Simulation summary

Calculations on D022 niobium trialuminide (I4/mmm, no. 139) with WC yield a density of states within about 0.2 eV of the Fermi energy of 0.166 states/eV per atom and a ⟨vF⟩ of 2.869 10⁵ m/s.
Calculations on tetragonal AgCuTi₄Zr₆ (I4/mmm, no. 139) with MACE-MPA-0 (machine-learned potential) yield a bulk modulus of 103 GPa.
Calculations on tetragonal PdIr₂Fe₃ (P4/mmm, no. 123) with r2SCAN with spin–orbit coupling yield a magnetic anisotropy energy density of -4.41 MJ/m³ and a magneto-crystalline anisotropy energy E_MCA of -0.74 meV per magnetic atom.
Calculations on wurtzite cadmium monoxide with r²SCAN yield a 4d orbital population per Cd atom (occupied states) of 9.9, a barycentre of the filled part of the Cd 4d band referenced to the valence band edge Ev of -6.50 eV, a 2p orbital population per O atom (occupied states) of 5.3 and a barycentre of the filled part of the O 2p band referenced to the valence band edge Ev of -1.96 eV.
Calculations on tetragonal ZnSr₂O₂Br₂ (I4/mmm, no. 139) with r2SCAN+rVV10 yield an energy above hull (E_hull) of 5 meV atom⁻¹, a cohesive energy (E_coh) of 4.45 eV/atom and a theoretical density of 5.25 g/cc.
Calculations on the (001) surface plane of tetragonal Sc₅BSe₄ (I4/m, no. 87) (outermost layer Sc₅BSe₄, subsurface Sc₅BSe₄) with r²SCAN yield an isotropic surface stress f (tensile positive) of 1.8 N/m.
With r²SCAN, we obtain for trigonal InBaLiF₆ (P3̄1c, no. 163) an energy above hull (E_hull) of 42 meV atom⁻¹, a cohesive energy (E_coh) of 4.61 eV/atom and a theoretical density of 4.34 g/cc.
Calculations on MnIr2Ga8 (C2/m) with r²SCAN yield a Mn 3d projected DOS at the Fermi level (states/eV per Mn atom) of 0.58, an Ir 5d projected DOS at the Fermi level (states/eV per Ir atom) of 0.20, a Ga 4s projected DOS at the Fermi level (states/eV per Ga atom) of 0.045 and a Ga 4p projected DOS at the Fermi level (states/eV per Ga atom) of 0.14.
With r2SCAN with spin–orbit coupling, we obtain for negative charge carriers (e⁻) in tetragonal AlAgGeTe₄ (I4̄, no. 82) (remark: The undoped crystal's own electrons and holes change the coefficient by 10 μV/K or more up to 10¹⁸ per cm³ at 600 K and up to 10¹⁹ at 900 K, and the second set's often at heavier doping and lower temperature too. Those values hang on the gap, and on giving electrons and holes the same relaxation time. r2SCAN usually makes a gap too narrow. HSE06 gives these bands a gap of 0.88 eV) a Seebeck coefficient at 300 K and a carrier concentration of 1e+18 cm⁻³ of -380 μV/K, a Seebeck coefficient at 300 K and a carrier concentration of 1e+19 cm⁻³ of -192 μV/K, a Seebeck coefficient at 300 K and a carrier concentration of 1e+20 cm⁻³ of -60 μV/K and a Seebeck coefficient at 300 K and a carrier concentration of 1e+21 cm⁻³ of -36 μV/K.
With r2SCAN+rVV10, we obtain for rhombohedral ordered YTe₀.₇₅Se₀.₂₅ (R3̄m, no. 166) an unscreened intraband plasma energy of 3.43 eV, a smallest eigenvalue of the unscreened plasma frequency tensor of 2.64 eV, a lowest volume plasmon energy Ep of 16.09 eV, a negative of the ratio of the real to the imaginary part of the permittivity at 633 nm of 0.89, a solar absorptance αs (opaque) of 43 % and a T_lum (film thickness 10 nm) of 71 %.
With r²SCAN, we obtain for tetragonal Al₂In₄Sb₃As₃ (P4̄m2, no. 115) a bulk modulus of 54 GPa.
Calculations on a film of Fm3̄m NaBr(100) on P4/nmm BaHI(001) with r2SCAN+rVV10 with HSE06 band edges yield a valence-band edge of NaBr above that of BaHI of -1.03 eV and a conduction-band edge of NaBr above that of BaHI of 0.814 eV.
With r²SCAN, we obtain for tetragonal In₂AuMg₄ (I4/mmm, no. 139) a maximum phonon energy of 35 meV.
Calculations on SnGe5S6 (P2/m) with GGA-PBEsol yield a mean atomic volume of 19.8 A^3/atom.
Calculations on triclinic barium metagermanate (P1̄, no. 2) with r²SCAN yield a mean atomic volume of 17.1 A^3/atom.
With r²SCAN, we obtain for tetragonal RuPd₂O₆ (P4₂/mnm, no. 136) a 4d orbital population per Pd atom (occupied states) of 7.9, an occupied Pd 4d band centre relative to EF of -4.47 eV, a 4d orbital population per Ru atom (occupied states) of 5.8, an occupied Ru 4d band centre relative to EF of -3.71 eV, a 2p orbital population per O atom (occupied states) of 4.8 and an occupied O 2p band centre relative to EF of -4.28 eV.
With r²SCAN, we obtain for tetragonal copper(II) aluminate (I4₁/amd, no. 141) (temperature: 300 K) an a-axis lattice thermal conductivity of a single 100 nm grain of 4.9 W/m·K, a phonon thermal conductivity in the b direction inside one 100 nm grain of 4.9 W/m·K and a lattice contribution to the thermal conductivity along c within one grain of size 100 nm of 4.7 W/m·K.
With r²SCAN, we obtain for orthorhombic Pd₅Ta (Cmmm, no. 65) a real relative permittivity (n² − k²) at 633 nm of 5.0 and an imaginary part of the dielectric function at 633 nm of 37.
With r²SCAN, we obtain for GaAl3O6 (P-1) (remark: without LO-TO splitting) a highest optical phonon frequency at Γ of 821 cm^-1.
Calculations on trigonal AlGaNP (P3m1, no. 156) (-2.25% [112̄0] uniaxial strain) with SevenNet-l3i5 (machine-learned potential) yield a lowest zone-center optical phonon frequency (negative if imaginary) of 60.67 cm^-1.
Calculations on monoclinic AgLa₃O₆ (P2/m, no. 10) with r²SCAN yield an elastic stiffness C46 of -6.7 GPa.
Calculations on tetragonal Ga₄Ru₃Mn (P4/mmm, no. 123) with GGA-PBEsol yield a net spin moment of 0.31 μB per atom.
With r²SCAN, we obtain for Zr2RuGa8 (P4/mmm) (remark: metallic, and in good metals electrons carry most of the heat) a B/G ratio of 2.37, a speed of sound (longitudinal) of 4.84 km s⁻¹, a S-wave velocity VS of 2.52 km s⁻¹, an average speed of sound of 2.82 km s⁻¹, a Debye temp. of 327 K and a minimum lattice thermal conductivity κ_min of 0.83 W/m·K.
With a learned potential, we obtain for amorphous Si42Y40La18 oxynitride with 22% N a mass per unit volume of 4.555 g/cc, a number density n of 72.320 atoms/nm³ and an average coordination number of the cations of 5.614.
With r²SCAN, we obtain for monoclinic InAg₃F₆ (P2₁/c, no. 14) an electric field gradient Vzz at In of 1.81 ×10²¹ V/m², an asymmetry parameter η of the In EFG tensor of 0.18, a size of the In NMR quadrupolar coupling CQ of 33.8 MHz and an In NQR frequency ν_NQR (highest line) of 5.62 MHz.
With r2SCAN+U, we obtain for monoclinic WMn₂O₆ (Cm, no. 8) (remark: the magnetic order is undecided) a largest atomic magnetic moment of 3.32 μ_B and a magnetization of 0.76 T.
With r²SCAN, we obtain for tetragonal Zn₂Mg₆Y (P4/mmm, no. 123) a ratio of absorption cross-section to particle volume for a small sphere suspended in water at wavelengths of 400 to 700 nm of 9.2 μm²/μm³ and a ratio of absorption cross-section to particle volume for a small sphere suspended in water at wavelengths of 700 to 1350 nm of 3.3 μm²/μm³.
Calculations on Si-site Al (AlSi) in tetragonal ordered HgGe₀.₅Si₀.₅As₂ (I4̄, no. 82) (in the growth limit that most favours this defect) with r2SCAN+rVV10 with HSE06 band edges yield a defect formation energy ΔHD,q (q = +1, EF = EV) of 1.26 eV, a defect formation energy ΔHD,q (q = 0, EF = EV) of 0.49 eV and a defect formation energy ΔHD,q (q = -1, EF = EV) of 0.54 eV.
With r²SCAN, we obtain for orthorhombic AlRhYb (Pnma, no. 62) a shear modulus μ of 36.1 GPa, an elastic modulus of 96.7 GPa, a Poisson ratio of 0.34, a theoretical density of 8.98 g/cc, a bulk modulus B of 101 GPa and an AU of 0.34.
Calculations on La2MgRh4P3 (P-4m2) with r²SCAN yield an unscreened intraband plasma energy of 2.92 eV, a smallest eigenvalue of the unscreened plasma frequency tensor of 2.31 eV, a lowest volume plasmon energy Ep of 15.84 eV, a solar absorptance αs (opaque) of 50 %, a T_lum (film thickness 10 nm) of 29 % and a spectral width of the indefinite-permittivity range of 0.00 eV.
Calculations on orthorhombic Zn₂Cu₂BaAs₃ (Cmcm, no. 63) with r²SCAN yield an intraband plasma frequency of 2.71 eV, a Fermi velocity vF (rms) of 4.20 ×10⁵ m/s, an electrical resistivity times electron MFP of 31.1 ×10⁻¹⁶ Ω m², a lowest free-carrier plasma energy of 1.93 eV, a maximum plasma energy ħω_p of 3.18 eV and a ρ × λ (best axis) of 25.5 ×10⁻¹⁶ Ω m².
Calculations on monoclinic ordered CdSnAsP₀.₅Sb₀.₅ (C2, no. 5) with HSE06 yield a heat of formation of -0.16 eV/atom.